First-principles data

## CrHf2Sb2Ta3 [No. 6]
GGA-PBE results
remark: another spin order may be lower
total magnetic moment: 1.07 μB/formula unit

## AsInTe2Zn2 [No. 31]
r2SCAN+rVV10 results
net magnetic moment: 0.00 μB/formula unit

## CdCrTe2 [No. 160]
GGA-PBE results
remark: another spin order may be lower
total magnetic moment per formula unit: 4.0 μB

## Er4Y3Ir2Po2F2 [Imm2]
r²SCAN results
remark: 4f moments left out
net moment: 0.00 μB/formula unit

## Pt6Ni5Al [C2/m]
HSE results
total spin moment: 7.27 μB per formula unit

## FeMnPtTi [No. 216]
GGA-PBEsol results
remark: another spin order may be lower
net magnetic moment per formula unit: 4.93 μB

## Nb4S8Ti [No. 194]
r²SCAN results
total spin moment: 0.18 μB/formula unit

## P3Sr [No. 12]
r²SCAN results
magnetic moment: 0.00 μB per formula unit

## CoFe2Ge [No. 123]
LDA results
total magnetic moment per formula unit: 5.18 μB

## Ir2MnSn [No. 139]
r²SCAN results
net magnetic moment: 0.00 μB per formula unit

## AlH2I3S [No. 4]
r2SCAN+rVV10 results
total spin moment: 0.00 μB per formula unit

## hexagonal Mn5Si3 [No. 193]
revPBE+D3 results
remark: in its own antiferromagnetic order
total spin moment per formula unit: 0.00 μB

## β-thallium tellurite
r2SCAN+rVV10 results
magnetic moment per formula unit: 0.00 μB

## FeGe2RuSr [No. 22]
HSE results
remark: another spin order may be lower
net moment: 2.68 μB per formula unit

## CdCsPrS3 [No. 63]
r²SCAN results
remark: 4f moments left out
total spin moment: 0.00 μB/formula unit

## CaF4Ni [No. 15]
r2SCAN+U results
total magnetic moment: 0.00 μB per formula unit

## rock-salt titanium nitride [No. 225]
r²SCAN results
net moment: 0.00 μB per formula unit

## iron(II) sulfide [No. 119]
r²SCAN results
remark: the magnetic order is undecided
total magnetic moment: 0.00 μB per formula unit

## half-Heusler PdSbTi
r²SCAN results
net magnetic moment: 0.00 μB per formula unit

## B4GaTi3 [No. 187]
GGA-PBE results
magnetic moment: 0.00 μB per formula unit

## B6Co21Ga2 [No. 225]
r²SCAN results
total magnetic moment: 25.96 μB/formula unit

## Cl3MoSe [No. 12]
r2SCAN+rVV10 results
net magnetic moment per formula unit: 0.00 μB

## Al13As4Cr4 [No. 216]
GGA-PBE results
total spin moment per formula unit: 0.00 μB

## BBaHgO3 [No. 12]
HSE06+D3 results
magnetic moment: 0.00 μB per formula unit